Computed values

Crystal, Symmetry, Functional, HSE06 minimum same-k energy spacing from the lowest conduction band to the next near the conduction band minimum (up to 5 eV) [eV]
MgHgSe2, Pmn21, DFT-HSE06, 2.17